Simulation summary

[r2SCAN] CaLaAgAl in F-43m: energy above the ground-state hull = 73 meV/atom, E_coh per atom = 3.43 eV per atom, density of states at the Fermi level = 0.71 per eV per atom, γ_band = 6.72 mJ/(mol K²), density = 4.85 g/cm³
[r2SCAN] YPt2In2 in P4/nmm: energy above the ground-state hull = 153 meV/atom, E_coh per atom = 4.85 eV per atom, density of states at the Fermi level = 0.44 per eV per atom, γ_band = 5.20 mJ/(mol K²), density = 11.01 g/cm³, ΔEf with SOC = -0.777 eV per atom
[r2SCAN] Pd8Zn2In in C2/m: energy above the ground-state hull = 25 meV/atom, E_coh per atom = 3.89 eV per atom, density of states at the Fermi level = 0.34 per eV per atom, γ_band = 8.9 mJ/(mol K²), density = 11.03 g/cm³
[r2SCAN] ZrAuZn2 intermetallic in F-43m: energy above the ground-state hull = 53 meV/atom, E_coh per atom = 3.39 eV per atom, density of states at the Fermi level = 0.32 per eV per atom, γ_band = 3.04 mJ/(mol K²), density = 10.28 g/cm³, ΔEf with SOC = -0.392 eV per atom
[r2SCAN] BaMg3In3 intermetallic in Pmmn: energy above the ground-state hull = 7 meV/atom, E_coh per atom = 2.41 eV per atom, density of states at the Fermi level = 0.35 per eV per atom, γ_band = 5.67 mJ/(mol K²), density = 4.81 g/cm³
[r2SCAN] Mg4Au2In intermetallic in R-3m: energy above the ground-state hull = 34 meV/atom, E_coh per atom = 2.71 eV per atom, density of states at the Fermi level = 0.34 per eV per atom, γ_band = 5.53 mJ/(mol K²), density = 7.11 g/cm³, ΔEf with SOC = -0.430 eV per atom
[r2SCAN] Ba3Pt2 intermetallic in R-3c: energy above the ground-state hull = 42 meV/atom, E_coh per atom = 4.24 eV per atom, density of states at the Fermi level = 0.52 per eV per atom, γ_band = 6.15 mJ/(mol K²), density = 6.84 g/cm³, ΔEf with SOC = -0.683 eV per atom
[r2SCAN] Co3Pt7 intermetallic in C2/m: energy above the ground-state hull = 22 meV/atom, E_coh per atom = 5.52 eV per atom, density of states at the Fermi level = 0.84 per eV per atom, γ_band = 19.8 mJ/(mol K²), density = 17.98 g/cm³, ΔEf with SOC = -0.108 eV per atom